First-principles data

| Compound | Symmetry | Functional | Remark | Result |
|---|---|---|---|---|
| Mn2Fe3Pd7 | Fmmm | DFT (PBEsol) | not the ground state | volume of the conventional unit cell (Z = 4) 661.7 Å³; volume per atom 13.78 Å³ |
| Zr3Hf3CN5 | P31m | PET-MAD-S 1.6 (machine-learned potential) | - | volume of the conventional unit cell (Z = 1) 143.2 Å³ |